[DFT-r2SCAN] Ti3TaCo2 (space group No. 123): N(EF) with SOC = 0.70 per eV per atom, atomization energy per atom with SOC = 5.37 eV atom⁻¹
[r2SCAN+rVV10] C4H4FN3O (space group No. 14): 2p-projected electron count per C site in the occupied bands = 2.1, centroid of the occupied C 2p PDOS (E_VBM = 0) = -6.23 eV, 1s-projected electron count per H site in the occupied bands = 0.5, centroid of the occupied H 1s PDOS (E_VBM = 0) = -7.54 eV, 2p-projected electron count per O site in the occupied bands = 4.7, centroid of the occupied O 2p PDOS (E_VBM = 0) = -3.10 eV
[r2SCAN+rVV10] Cd2ZnSe2S (space group Cmc21): average volume per atom = 25.0 Å³ per atom
[DFT-r2SCAN] Y2Ru3Pd (space group No. 166): ε″ (interband, 3 eV) = 16, ε″ (interband, 5 eV) = 7.5
[DFT-r2SCAN] NdPtGa (space group Pnma): bare Drude plasma energy = 3.63 eV, minimum Drude plasma frequency over polarization directions = 2.98 eV, lowest volume plasmon energy Ep = 14.05 eV, plasmonic quality factor −ε1/ε2 at 633 nm = 0.28, solar absorptance αs (opaque) = 40 %, T_vis of a 10 nm film = 33 %
[DFT-r2SCAN] NaSrTlSn (space group No. 216): 6s-projected electron count per Tl site in the occupied bands = 1.8, centroid of the occupied Tl 6s PDOS (E_VBM = 0) = -6.45 eV, 6p-projected electron count per Tl site in the occupied bands = 2.0, centroid of the occupied Tl 6p PDOS (E_VBM = 0) = -1.49 eV, 5s-projected electron count per Sn site in the occupied bands = 1.7, centroid of the occupied Sn 5s PDOS (E_VBM = 0) = -6.55 eV
[DFT-r2SCAN] Ca3La2Si4 (space group No. 14): bulk-to-shear modulus ratio = 1.37, longitudinal wave speed cL = 5.44 km/s, transverse acoustic velocity = 3.31 km/s, average sound velocity = 3.66 km/s, Debye temperature = 367 K, minimum lattice thermal conductivity = 0.76 W m⁻¹ K⁻¹
[DFT-r2SCAN] HfPtAl5 (space group No. 123): 5d-projected electron count per Hf site in the occupied bands = 3.5, band center ε_5d − EF of occupied Hf states = -2.97 eV, 5d-projected electron count per Pt site in the occupied bands = 9.0, band center ε_5d − EF of occupied Pt states = -5.34 eV, 3p-projected electron count per Al site in the occupied bands = 2.1, band center ε_3p − EF of occupied Al states = -4.31 eV
[DFT-r2SCAN] YAgSb2 (space group P4/nmm): average volume per atom = 24.6 Å³ per atom
[DFT-r2SCAN] CuMn5S8 (space group No. 216): ρ_calc = 3.92 g/cc, formation energy ΔEcp relative to the most competing phases = 19 meV/atom, cohesion energy = 3.98 eV atom⁻¹, DOS at the Fermi level = 0.42 per eV per atom
[DFT-r2SCAN] KCu2H3P2O8F2 (space group No. 12): K0 = 47 GPa
[DFT-r2SCAN] Ag2Bi2S3Cl2 (space group P-1): minimum silver–sulfur bond distance d_min = 2.46 Å, minimum bismuth–sulfur bond distance d_min = 2.60 Å, minimum silver–chlorine bond distance d_min = 2.89 Å
[DFT-r2SCAN] SrSbAsO6 (space group No. 149): maximum Pockels coefficient r_max = 0.67 pm/V, maximum n³r = 4.31 pm/V, maximum electro-optic figure of merit n³r/ε (ε along the field) = 0.41 pm/V
[DFT-PBEsol] Cd2Hg3SSeTe3 (space group No. 8): formation energy per atom = -0.28 eV atom⁻¹
[r2SCAN shifted to the HSE06 gap] Na4Ag2AsP (space group No. 38): static refractive index n(0) = 3.03, high-frequency dielectric constant = 9.21, refractive index at 589 nm = 3.25, optical birefringence (λ → ∞) = 0.766, birefringence at 589 nm = 1.099, energy at which direct absorption first reaches 1 per micrometre = 1.59 eV
[MACE-MPA-0 (machine-learned potential)] ZrW2VC4 (space group No. 12): formation energy per atom = -0.31 eV atom⁻¹
[PBE0] MgO (space group No. 225), magnesium divacancy (remark: v_Mg–v_Mg(0) can rearrange into a lower defect; the host may rearrange around v_Mg–v_Mg(0)): charge-state transition level (0/−2) referenced to the VBM = 1.44 eV
[DFT-r2SCAN] HfCrAl6 (space group No. 123): mean imaginary part of the interband dielectric function from 800 to 2500 nm = 38
[PET-OMat-S (machine-learned potential)] MgAgP (space group No. 129): K0 = 78 GPa
[r2SCAN+U] NaCd2CrF8 (space group Cmmm): electron effective mass along a = 0.86 m_0, electron effective mass along b = 2.3 m_0, electron effective mass along c = 3.3 m_0
[DFT-r2SCAN] Sn3(AsO4)F3 (space group No. 146): me* in the ab plane = 1.3 m_0, electron effective mass along c = 1.9 m_0
[r2SCAN+rVV10 shifted to the HSE06 gap] RbNdSnBr6 (space group No. 149) (remark: 4f levels left out): energy at which direct absorption first reaches 1 per micrometre = 4.12 eV, calculated excess of the optical onset over the energy gap = 0.00 eV, energy at which direct absorption first reaches 10 per micrometre = 4.19 eV, direct absorption coefficient at 589 nm = 0.00 per μm, ideal solar conversion efficiency of a 0.5 micron thick PV cell without phonon-assisted absorption = 0.0 %
[DFT-r2SCAN] CaHfZn (space group P4/nmm): bare Drude plasma energy = 3.63 eV, minimum Drude plasma frequency over polarization directions = 1.65 eV, lowest volume plasmon energy Ep = 12.82 eV, plasmonic quality factor −ε1/ε2 at 633 nm = 0.42, solar absorptance αs (opaque) = 44 %, T_vis of a 10 nm film = 35 %
[DFT-r2SCAN] TiWCSi (space group R3m): ρ_calc = 8.638 g/cc, nearest-neighbor distance averaged over all atoms = 2.244 Å, lattice parameter a = 3.074 Å, cell parameter along the c axis = 19.16 Å, mean bond length between the Ti site and its 3 nearest neighbours = 2.099 Å
[DFT-r2SCAN] Mg3NbAu4 (space group P4/mmm), -1% biaxial strain in the (001) plane: lattice parameter a = 3.078 Å, cell parameter along the c axis = 14.60 Å, ρ_calc = 11.45 g/cc, nearest-neighbor distance averaged over all atoms = 2.829 Å, minimum first-shell distance around Au = 2.820 Å, distance from Au to its farthest first-shell neighbor = 3.078 Å
[DFT-HSE06] Gd5O4(TeO3)2Cl3 (space group No. 12): calculated smallest direct band-gap energy Eg,dir = 4.98 eV, calculated Eg^SOC = 4.79 eV
[DFT-HSE06] MgInVO4 (space group P4122): largest unsigned sphere-projected magnetic moment among vanadium sites = 1.54 Bohr magnetons
[r2SCAN+U] CeAc(BO3)2 (space group No. 15): electron DOS effective mass = 7.3 m_0, effective density of states in the conduction band at 300 K = 5e+20 per cm³, energy separation to the next conduction band of the same spin = 0.01 eV, energy distance to the bottom of the conduction band of opposite spin = 0.71 eV, hole density-of-states effective mass = 21 m_0, effective density of states at the valence band edge at 300 K = 2.4e+21 per cm³
[DFT (LDA)] LiBa2AgP2 (space group P-6m2): mh* (harmonic average over directions) = 0.147 m_0
[MEAM (force field)] VPd (space group No. 51), +0.75% [100] uniaxial strain: average volume per atom = 14.4 Å³ per atom
[r2SCAN+rVV10] Pu2Cl8F (space group No. 2): effective mass of electrons = 14.00 m_0
[DFT-r2SCAN] Y6TaO12 (space group No. 148) (remark: without LO-TO splitting): top zone-centre optical mode = 766 cm⁻¹